DFT results

AgGaSc [P63/mmc, hexagonal], (11-20) facet, 4.4 Å film / r²SCAN / near-Fermi-level density of states (DOS, window half-width ≈ 0.2 eV): 0.741 states/eV per atom
LiV4O10 [P1] / HSE06 / theoretical smallest direct gap: 2.19 eV
Ga3PtRh2Sc3 [P-62m, hexagonal] / r²SCAN / worst-axis ρ0λ: 17.3 ×10⁻¹⁶ Ω m²
CaNb2O6 [C2/m], at 600 K / r²SCAN / a-axis phonon thermal conductivity κph: 3.2 W m-1 K-1 / κ_lat (b axis): 5.1 W m-1 K-1 / κL along c: 2.4 W m-1 K-1